Simulation summary

Compound & Space group & Theory & Remark & Result \\
\hline
Hg2PdPtTe4 & P-3m1 & r2SCAN & - & magnetic moment 0.00 μB per formula unit \\
Al2CdS4 & R3m & PBE & - & net moment per formula unit 0.00 μB \\
MgO8PtV2 & C2/m & r2SCAN+U & - & magnetic moment per formula unit 0.00 μB \\
AlFe5Si4 & P212121 & r2SCAN & - & total spin moment 6.42 μB per formula unit \\
CoO2 & P-62c & r2SCAN+U & - & magnetic moment per formula unit 0.00 μB \\
AlBO4Sn & Pnma & r2SCAN & - & net magnetic moment 0.00 μB/formula unit \\
CaK4NaNi6O12 & P1 & r2SCAN+U & the magnetic order is undecided & total spin moment 1.00 μB per formula unit \\
Al2CaMn2O7 & C2/c & PBE+U & another spin order may be lower & magnetic moment per formula unit 8.00 μB \\
Mo3S4Se4V & P3m1 & r2SCAN+rVV10 & another spin order may be lower & total magnetic moment 0.93 μB per formula unit \\
F12Mn5 & P312 & r2SCAN+U & the magnetic order is undecided & total spin moment 13.00 μB per formula unit \\
AuCo2CuN & P4/mmm & BEEF-vdW & not the ground state & magnetic moment 0.00 μB/formula unit \\
Ba2In2N4Sn & P4/mmm & r2SCAN & the magnetic order is undecided & total magnetic moment per formula unit 1.11 μB \\
AlGaMgSe4 & I-4 & r2SCAN+rVV10 & - & magnetic moment 0.00 μB per formula unit \\
F4Ir & Fdd2 & PBEsol & - & magnetic moment per formula unit 1.0 μB \\
BaFIrSn & P4/nmm & r2SCAN & - & net moment 0.00 μB/formula unit \\
Zr2WC3 & P-3m1 & r2SCAN & - & total magnetic moment 0.00 μB per formula unit \\
Cu2LiSe4V & P-42m & r2SCAN & - & magnetic moment 0.00 μB per formula unit \\
Ge2HN3 & Cmc21 & r2SCAN & - & net magnetic moment 0.00 μB per formula unit \\
rock-salt CrN & Fm-3m & WC & not the ground state & net magnetic moment 1.84 μB/formula unit \\
BiLaO4 & Cmc21 & r2SCAN & - & total magnetic moment 0.00 μB/formula unit \\
elpasolite AlCs2F6K & - & r2SCAN+rVV10 & - & total spin moment 0.00 μB/formula unit \\
SeSi2 & Pmmn & HSE06+D3 & - & magnetic moment per formula unit 0.00 μB \\
Ag4PdRh & Pmmm & LDA & - & net magnetic moment 0.46 μB/formula unit \\
ScMgNi & Cmcm & r2SCAN & - & magnetic moment 0.00 μB/formula unit \\